Calculated properties

With G0W0 from r²SCAN, we obtain for ZrSeS2 (P21/m) an onset energy of fast electron-initiated impact ionization (G0W0) of 5.52 eV, a calculated G₀W₀ QP energy gap taken as input to the ionization rates of 1.59 eV, an onset energy of fast impact ionization for holes (G0W0) of 4.6 eV and a hot-electron lifetime 15 eV above the conduction band edge (G0W0) of 0.56 fs. Calculations on Sn2Ti3O10 (P-421m) with r²SCAN+rVV10 yield a ΔH_f of -2.79 eV per atom. With r²SCAN+rVV10 and r²SCAN, we obtain for Sb3AsS6 (Pmc21) (remark: signs depend on the cell's orientation) a piezoelectric matrix element e15 (stress-charge form) of -0.93 C/m², a piezoelectric matrix element e24 (stress-charge form) of 0.04 C/m², a piezoelectric matrix element e31 (stress-charge form) of -0.01 C/m², a piezoelectric matrix element e32 (stress-charge form) of 0.10 C/m² and a piezoelectric matrix element e33 (stress-charge form) of 0.15 C/m². With r²SCAN+rVV10, we obtain for the orthorhombic NiSb2(010)/hexagonal ZrB2(10-11) interface a work per unit area to separate the interface into two free surfaces of 1.74 J/m2, a minimum interfacial distance of 2.13 Å and a contact potential difference Φ(film) − Φ(substrate) of 0.688 eV. Calculations on AlAgP2S6 (C2) with r2SCAN yield a NLO coefficient d_powder of 12.7 pm/V, a largest second-harmonic generation d coefficient for all-parallel polarisations of 19.0 pm/V and a Miller coefficient of 0.097 pm/V. Calculations on MnNb2Ta (P4/mmm) with r2SCAN yield a ρλ along the worst axis of 15.8 ×10⁻¹⁶ Ω m². Calculations on BiIn4Sb3 (I4mm) with vdW-DF-cx (remark: doubtful: it relaxed to a cell whose proportions differ from the given one's by over 8%) yield a volume per atom of 28.2 Å^3/atom. With DD-r²SCANH, we obtain for the point defect Te_S in Mg3SSe2 (Cc) (sublattice concentration 1/6) a calculated widest band gap in the vicinity of the Fermi level of 4.378 eV and a calculated electronic gap between occupied and empty levels of 4.378 eV. With HSE06, we obtain for CrAg2F8 (P-1) a high-frequency relative permittivity of 4.20, a refr. index of 2.05, a refractive index anisotropy (Δn) of 0.678, an optical reflectivity at photon energies below E_g of 0.119 and an electronic polarizability α_e of 17.2 Å³ per formula unit. Calculations on AgNaBrCl (P-6m2) with r²SCAN+SOC yield a valence-band spin-splitting energy of 73 meV and a spin splitting Δ_CB of 0.00 meV. With r²SCAN+SOC, we obtain for C18H8Ag3N3O3 (C2/c) a valence-band spin-splitting energy of 0.00 meV, a spin-splitting parameter α of the valence band of 0.00 eV Å, a spin splitting Δ_CB of 0.00 meV and a conduction-band spin-splitting constant α of 0.00 eV Å. With PBEsol, we obtain for PdRuP (F-43m) a lowest optical phonon frequency at Γ (imaginary shown as negative) of 241.6 1/cm, a dimensionless electron–phonon coupling λ_el-ph of 0.195 and an electron mean free path at 300 K of 18.98 nm. With r²SCAN with HSE06's shift, we obtain for melt-quenched amorphous As31Sb31Se38 (remark: a learned potential made the glass; this method failed a lab check: Tauc gap, between like materials) a calculated optical gap E_opt from Tauc extrapolation of 0.845 eV. With r2SCAN, we obtain for Sn3Zn2La2 (Cmcm) a principal component of the electric field gradient at the zinc site of -2.82 ×10²¹ V/m², an asymmetry parameter of the electric field gradient at Zn of 0.61, an unsigned quadrupole coupling constant (QCC) of Zn of 8.31 MHz and a highest nuclear quadrupole resonance frequency of zinc of 2.34 MHz. With r2SCAN, we obtain for Mg2Sc5 (I4/mmm) a mean Bader effective charge Q_B of Mg of -0.38 e. Calculations on CaIrO3-type MgGeO3 with r2SCAN yield a ΔE_hull of 140 meV atom⁻¹, an atomization energy per atom of 5.03 eV per atom and a ρ_calc of 5.29 g cm⁻³. Experiment gives MgGeO3 (ilmenite, R-3) a density of 4.97 g/cm³. With r2SCAN, we obtain for PtMgZnSb (F-43m) a ρ_calc of 9.323 g cm⁻³, an average nearest-neighbor distance of 2.865 Å, an a-axis length of 6.616 Å and an average nearest-neighbor distance at the 8-coordinate Zn site of 2.865 Å. With r²SCAN+rVV10, we obtain for MnGeTe3 (R-3) a volume per atom of 28.4 Å^3/atom. With r²SCAN+rVV10 with HSE06 band edges, we obtain for the point defect Al_Sn in Sn2ZnMgAs4 (I-4) (Wyckoff position 2d (0, 0.5, 0.75), growth conditions most favorable for the defect) a defect formation energy of the +1 charge state for E_F at the valence band edge of 1.46 eV, a defect formation energy of the 0 charge state for E_F at the valence band edge of 0.92 eV and a defect formation energy of the -1 charge state for E_F at the valence band edge of 0.94 eV. With r2SCAN, we obtain for a neutral Ge vacancy in Ti2GeSi3 (Pmmn) (Ge-rich) (remark: ends as Si on Ge's site beside a vacancy of Si) an energy of formation of 0.33 eV. With PET-OMat-S (machine-learned potential), we obtain for NaCa2Fe2N3 (Cc) a lowest optical phonon frequency at Γ (imaginary shown as negative) of 49.92 1/cm. Calculations on PbFe3P4O14 (P21/c) with r²SCAN+U yield a n(P 3p) per atom summed over filled states of 1.1, a P 3p-band center vs. VBM (occupied states) of -7.23 eV, a n(O 2p) per atom summed over filled states of 5.1 and an O 2p-band center vs. VBM (occupied states) of -4.89 eV. With r2SCAN, we obtain for Cs3Te2OF10 (I4/mmm) a ΔE_hull of 87 meV atom⁻¹, an atomization energy per atom of 3.57 eV per atom, a ρ_calc of 4.00 g cm⁻³ and a formation enthalpy with spin-orbit coupling of -2.418 eV per atom. With rVV10, we obtain for In2S2Te (R3m) a lowest optical phonon frequency at Γ (imaginary shown as negative) of -43.83 1/cm. With r2SCAN, we obtain for In2Ni4Ca3 (C2/m) an ε_1 at 633 nm of -4.6 and an imaginary part of the dielectric function at 633 nm of 14. Calculations on Sn-119 Mossbauer data on BiSnRh2 (P21/c) with r2SCAN yield an isomeric shift of Sn referred to CaSnO3 or SnO2 of 1.73 mm/s, a Sn quadrupole splitting of 0.76 mm/s, a principal component of the electric field gradient at the tin site of 8.00 ×10²¹ V/m² and an asymmetry parameter of the electric field gradient at Sn of 0.99. With r2SCAN, we obtain for Ga2ZnNiSc4 (R-3m) an interband ε_2 at 3 eV of 15 and an interband ε_2 at 5 eV of 8.2. With r²SCAN with HSE06 band edges, we obtain for the point defect Ba_Zn in Zn2BaSi2O7 (Cmcm) a number of unpaired spins in charge state +1 of 1 and a number of unpaired spins in charge state 0 of 0.00. With r²SCAN+U, we obtain for Ni2CuSbO6 (R3) a dE_g/dP of 2.6 meV/GPa, a calculated band gap volume deformation potential of -0.49 eV, a calculated logarithmic volume derivative of the minimum direct bandgap of -0.52 eV, a volume scaling exponent of the magnetic moment of 0.11 and a bulk modulus B of 191 GPa. With r²SCAN+rVV10, we obtain for the cubic LiCl(100)/cubic Ca2Ta2O7(100) interface, coincidence cell 2 a minimum interfacial distance of 1.77 Å and an interface dipole potential step ΔV of -1.85 eV. With HSE06, we obtain for electrons in TlTbS2 (R-3m) a 300 K Seebeck coefficient when doped to 1e+18 carriers per cubic centimeter of -604 μV/K, a 300 K Seebeck coefficient when doped to 1e+19 carriers per cubic centimeter of -406 μV/K, a 300 K Seebeck coefficient when doped to 1e+20 carriers per cubic centimeter of -209 μV/K and a 300 K Seebeck coefficient when doped to 1e+21 carriers per cubic centimeter of -77 μV/K. With r²SCAN+rVV10, we obtain for AuI (Cmme) a m_h* along a of 0.24 m₀, a m_h* along c of 0.68 m₀ and a hole mass along the b-axis of 0.69 m₀.